[r2SCAN] KCuScF6 (C2): distance to the next valence band of its spin = 0.91 eV, distance to the valence top of the other spin = 0.78 eV
[r2SCAN] Fe2VS4 (Cm): distance to the next valence band of its spin = 0.01 eV
[r2SCAN+U] Ni2O8Se3 (C2/c): distance to the next valence band of its spin = 0.00 eV
[r2SCAN] Li6Gd(BO3)3 (P21/c): distance to the next valence band of its spin = 0.00 eV